First-principles data

LuCu4 (I4/m, no. 87) by PBEsol => bulk modulus 117 GPa
CaY2ZrO6 (R3, no. 146) by r2SCAN => mean on site force constant (Ca) 150 N/m, mean on site force constant (Y) 239 N/m, mean on site force constant (Zr) 360 N/m, mean on site force constant (O) 168 N/m
TiTeSe (C2/m, no. 12) by r2SCAN+rVV10 => electrons per atom (filled shells, Ti 3d) 2.7, band centre from the Fermi level (filled shells, Ti 3d) -2.70 eV, electrons per atom (filled shells, Te 5s) 1.8, band centre from the Fermi level (filled shells, Te 5s) -11.09 eV, electrons per atom (filled shells, Te 5p) 4.3, band centre from the Fermi level (filled shells, Te 5p) -2.61 eV
glassy Ti0.85W0.08Zr0.07O2.08 by r2SCAN+rVV10 (remark: a learned potential made the glass; this method failed its lab check; its conductivities tend to be low) => Allen-Feldman thermal conductivity (600 K) 1.31 W/(m K)
PtS2 (Pbca) by r2SCAN+rVV10 => hole density of states mass 0.88 m_e, effective density of valence states at 300 K 2.1e+19 per cm³, distance to the next valence band 0.78 eV
PtCu6In (P-6m2, no. 187) by r2SCAN => volume 13 Å³/atom
Ba2MgSi2O7 (C2/c), (010) surface by r2SCAN+rVV10 => surface energy 1.0 J/m2
BaCuZn2F8 (P-1, no. 2) by r2SCAN+U => magnetic moment 0.1 μB/atom
LaIrAs (I41md, no. 109) by r2SCAN => bulk modulus 125 GPa
vertical PbO/ZnPS3 heterostructure of monolayers by r2SCAN+rVV10 with HSE06 band edges (remark: this method failed a lab check: barrier for holes) => hole barrier from the lower sheet into the upper -1.42 eV
CoNiAu2Sn8 (I4/mmm, no. 139) by SOGGA => volume 22 Å³/atom
TaNb8 (I4/mmm, no. 139), neutral Nb monovacancy (next to 8 Nb), 27 atoms per supercell by HSE12 => density of states within about 0.4 eV of the Fermi level 1.025 states/eV per atom
Ga2TeSe4 (I4/m), (101) surface, ending in Se over Ga, from the bulk band edges by r2SCAN+rVV10 => surface electron affinity 4.1 eV
CaHCl(001)/NaCl(100) heterojunction by r2SCAN+rVV10 with HSE06 band edges => valence offset (film less substrate) 1.01 eV, conduction offset (film less substrate) -0.755 eV
P63/mmc Co(0001) on P63/mmc BN(0001) by r2SCAN+rVV10 (remark: this method failed a lab check: work of separation) => work of separation 1.13 J/m²
CaY5As6 (C2/m) by r2SCAN+rVV10 => nearest neighbours (Y–As) 2.87 Å, nearest neighbours (Ca–As) 2.95 Å
P-4m2 InGaP2(001) [zincblende (100)] on Pm-3m PbTiO3(100) by r2SCAN+rVV10 with HSE06 band edges => valence offset (film less substrate) 1.50 eV, conduction offset (film less substrate) 0.58 eV
CdSb-type zinc monoarsenide, (001) face, against: GaAs by band alignment (HSE06, as a correction to r2SCAN+rVV10) (remark: about 0.4 eV less on a face of like energy) => barrier for holes from GaAs by HSE06 -0.47 eV, limiting barrier from GaAs by HSE06 -0.47 eV
Ba(BF4)3 (P63/m, no. 176) by HSE06 => calculated gap of one spin 10.96 eV
Th2AlH4 (I4/mcm), electrons by r2SCAN+SOC (remark: The undoped crystal's own electrons and holes change the coefficient by 10 μV/K or more up to 10²¹ per cm³ at 300 K, up to 10²¹ at 600 K and up to 10²¹ at 900 K, and the second set's often at heavier doping and lower temperature too. Those values, of which some even have their sign reversed, hang on the overlap, and on giving electrons and holes the same relaxation time. r2SCAN can close a real gap. HSE06 gives these bands no gap) => Seebeck coefficient at 300 K (doping 1e+18 per cm³) 4 μV/K, Seebeck coefficient at 300 K (doping 1e+19 per cm³) 4 μV/K, Seebeck coefficient at 300 K (doping 1e+20 per cm³) 4 μV/K, Seebeck coefficient at 300 K (doping 1e+21 per cm³) 8 μV/K
Mn23SbO48 (Cmmm) by r2SCAN+U => volume 9 Å³/atom
FeNiSi (P63/mmc, no. 194) by PBEsol => lowest optical phonon at the zone centre (negative if imaginary) -69.93 cm⁻¹
double perovskite Ba2YSbO6 (Fm-3m), Y on Sb's site by r2SCAN with HSE06 band edges => unpaired electrons (charge 0) 0.00, unpaired electrons (charge -1) 1, unpaired electrons (charge -2) 0.00
Ca2Ir4LiSi3 (P-4m2) by TPSS (remark: doubtful: it includes the strain energy of another functional's geometry) => formation energy -0.7 eV/atom